crystal  space group  theory  intensity reflection coefficient at 450 nm [%]  intensity reflection coefficient at 550 nm [%]  intensity reflection coefficient at 633 nm [%]  intensity reflection coefficient at 650 nm [%]
Ta$_3$Ru$_2$Rh intermetallic  #123  DFT-r2SCAN  54  54  53  53
Hf$_2$PtN (hafnium platinum nitride)  #63  DFT-r2SCAN  50  47  52  52
WFe$_3$Al$_2$ intermetallic  #123  DFT-r2SCAN  47  51  53  54
Pd2PtZn  P4/mmm  DFT-r2SCAN  56  59  64  65
Hf$_2$TaAl intermetallic  #123  DFT-r2SCAN  52  47  47  48
CaNi$_9$Si$_3$ (calcium nickel silicide)  #12  DFT-r2SCAN  55  60  62  62
CaMgIn$_2$ intermetallic  #225  DFT-r2SCAN  47  74  82  82
BaMgPt intermetallic  #129  DFT-r2SCAN  40  46  57  58
NbCoRu intermetallic  #194  DFT-r2SCAN  58  62  62  62
Ca$_3$Pd$_2$Ga$_9$ intermetallic  #71  DFT-r2SCAN  58  61  63  63
TaRh$_8$ intermetallic  #139  DFT-r2SCAN  64  64  73  74
Cs$_2$Zn$_3$ScF$_{12}$ (cesium zinc scandium fluoride)  #166  DFT-r2SCAN  2  3  3  3